{"compound": "InAu4Zr5", "space_group": "#123", "method": "r2SCAN meta-GGA", "worst-axis ρ_0λ [×10⁻¹⁶ Ω m²]": 16.4, "transport spin polarization [%]": 1}
{"compound": "Mg2BaP2", "space_group": "#62", "method": "HSEsol", "enthalpy of formation [eV/atom]": -1.04}
{"compound": "YMg6Zn6", "space_group": "Immm", "method": "r2SCAN meta-GGA", "worst-axis ρ_0λ [×10⁻¹⁶ Ω m²]": 24.6}
{"compound": "MgTe", "space_group": "#136", "system": "uniaxial ε_[100] = +1%, ε_⊥ = 0", "method": "DFT (PBEsol)", "median photon energy of the optical transitions [eV]": 4.883, "energy difference ΔE with respect to the unstrained lattice [meV per atom]": 0.339, "uniaxial stress (+ tensile, − compressive) [GPa]": 0.344}
{"compound": "C16H8Br2O4", "space_group": "#15", "method": "r2SCAN+rVV10", "2p orbital population per C atom (occupied states)": 2.7, "C 2p-band center vs. VBM (occupied states) [eV]": -5.24, "1s orbital population per H atom (occupied states)": 0.7, "H 1s-band center vs. VBM (occupied states) [eV]": -7.16, "2p orbital population per O atom (occupied states)": 4.1, "O 2p-band center vs. VBM (occupied states) [eV]": -5.83}
{"compound": "CoFeTi4", "space_group": "#65", "method": "r2SCAN meta-GGA", "μ_0M [T]": 0.17, "P(E_F) [%]": -17}
{"compound": "Ca3MoO6", "space_group": "R-3", "method": "r2SCAN meta-GGA", "remark": "without LO-TO splitting", "highest optical phonon frequency at Γ [cm-1]": 778}
{"compound": "CuBiCsTe3", "space_group": "#11", "method": "r2SCAN+rVV10", "enthalpy of formation [eV/atom]": -0.47}
{"compound": "PuPbKCl6", "space_group": "#102", "method": "r2SCAN+U", "valence band edge splitting ΔE_v between spin channels [eV]": 1.21, "E_CBM(opposite spin) − E_CBM [eV]": 1.56}
{"compound": "CuGaCr4Se8", "space_group": "F-43m", "method": "r2SCAN meta-GGA", "bulk modulus B [GPa]": 79}
{"compound": "PbBa2B6O12", "space_group": "#167", "method": "r2SCAN with spin–orbit coupling", "magnitude of the valence-band spin splitting [meV]": 0.00, "linear spin-splitting coefficient for holes [eV Å]": 0.00, "conduction band spin-splitting energy [meV]": 0.00, "SOC-induced spin-splitting parameter α (conduction band) [eV Å]": 0.00}
{"compound": "GaPtNi", "space_group": "#62", "method": "r2SCAN meta-GGA", "Bader volume averaged over Ni sites [Å^3]": 11.2, "Bader volume averaged over Pt sites [Å^3]": 17.9, "Bader volume averaged over Ga sites [Å^3]": 10.7}